First-principles data

ordered Ba0.5Sr0.5CuGe (P-3m1)
functional: r²SCAN
hyperbolic bandwidth: 0.16 eV
mean imaginary part of the interband dielectric function from 800 to 2500 nm: 16

HfNbB4 (Immm)
functional: r²SCAN
formation energy from the elements: -0.92 eV/atom

Cu3Ir4Ge2 (P-3m1)
functional: r²SCAN+SOC
V/N: 13.3 Å³ per atom

NbRuAl2 (P4/mmm)
functional: MACE-MPA-0 (machine-learned potential)
minimum optical phonon frequency ω_min at the Γ point (imaginary modes negative): 115.0 cm^-1

Ba3Sr12Mg (P4/mmm)
functional: r²SCAN
formation energy from the elements: 0.03 eV/atom

CsBiMgI6 (P312)
functional: r²SCAN shifted to the HSE06 gap + SOC
calculated blueshift of the absorption onset from the bandgap: 0.01 eV
optical absorption edge at 10 μm⁻¹ (direct transitions only): 2.61 eV
direct absorption coefficient at 589 nm: 0.00 per μm
ideal solar cell efficiency for a 0.5 μm thick absorber with direct absorption only: 12.2 %

TiWCN (I41md)
functional: GGA-PBEsol
minimum optical phonon frequency ω_min at the Γ point (imaginary modes negative): 89.45 cm^-1

AgZnAsO4 (I-4), +0.75% (001) biaxial strain
functional: HSE06+BSE
binding energy of the first direct exciton: 0.616 eV
lowest bright exciton energy: 2.744 eV
real part of the complex refractive index at 589 nm with excitonic effects: 1.946

CoMnSe2 (P-4m2)
functional: r²SCAN+rVV10
C11: 54.6 GPa
C12: 17.6 GPa
C13: 15.6 GPa
C33: 23.5 GPa
C44: 13.2 GPa
C66: 26.5 GPa

Mg2CuIn3 (Cmcm)
functional: r²SCAN
imaginary part of the interband dielectric function at 3 eV: 7.6
imaginary part of the interband dielectric function at 5 eV: 2.2

beta-Cr2N (P-31m), (10-10) facet, 8.2 Å thick film
functional: GGA-PBEsol
workfunction: 4.42 eV
measured: Cr2N (P-31m): work function = 3.45 eV (film, 298 K, ion-plasma coating on steel, glow-discharge cleaned, contact potential difference)

YMgPd4Zn2 (R-3m)
functional: r²SCAN
formation energy from the elements: -0.68 eV/atom

Sc2PtB6 (Pbam)
functional: r²SCAN
electronic density of states N(EF) with SO coupling: 0.26 per eV per atom
cohesive energy including spin-orbit coupling: 6.26 eV/atom

Cu2CaGeTe4 (I-42m)
functional: DFT-LDA
remark: doubtful: differences from other cells or methods may come from unequal k-meshes, smearings or other settings
minimum optical phonon frequency ω_min at the Γ point (imaginary modes negative): 16.43 cm^-1

Al2BP2As (P3m1), lead-on-aluminum substitution (site 4 of 4), 1 in every 16 substituted
functional: r²SCAN
substitutional energy: 3.14 eV

AgMn2InTe4 (I-42m)
functional: r²SCAN+rVV10
valence-band hole effective mass within the ab plane: 1.7 m₀
hole effective mass along the c axis: 1.5 m₀

MnVSbO6 (Pbcn)
functional: r²SCAN+U
C11: 226 GPa
C12: 96.9 GPa
C13: 119 GPa
C22: 207 GPa
C23: 106 GPa
C33: 312 GPa

K4P3 (Cmcm), CB electrons
functional: HSE06 + SOC
Seebeck coefficient at 900 K and a carrier concentration of 1e+18 cm⁻³: 0 μV/K
Seebeck coefficient at 900 K and a carrier concentration of 1e+19 cm⁻³: 0 μV/K
Seebeck coefficient at 900 K and a carrier concentration of 1e+20 cm⁻³: 1 μV/K
Seebeck coefficient at 900 K and a carrier concentration of 1e+21 cm⁻³: 9 μV/K

Ac3Cu2MnO9 (P-3m1)
functional: r²SCAN+U
formation energy from the elements: -2.56 eV/atom

C16H12F4N2O3S (P-1)
functional: r²SCAN+rVV10
closest C–S contact distance: 1.70 Å

Zn2SnF6 (P-31m)
functional: r²SCAN
rigidity modulus: 22.9 GPa
E-modulus: 62.6 GPa
Poisson ratio: 0.36
volumetric mass density: 4.80 g/cc
incompressibility K: 74.0 GPa
universal anisotropic index: 1.2

K2Co3S4 (Fmmm)
functional: r²SCAN
mean-field estimate of the ordering temperature: 525 K
Curie–Weiss temperature: 522 K

Zr6PdPt (I4/mmm)
functional: r²SCAN
rigidity modulus: 49.5 GPa
E-modulus: 131 GPa
Poisson ratio: 0.32
volumetric mass density: 8.52 g/cc
incompressibility K: 118 GPa
universal anisotropic index: 0.84

cubic Xe(100)/ReO3-type ScF3(110) heterostructure
functional: r²SCAN+rVV10 with HSE06 band edges
valence band discontinuity ΔEv (positive if higher in Xe): 4.98 eV
conduction band discontinuity ΔEc (positive if higher in Xe): 3.16 eV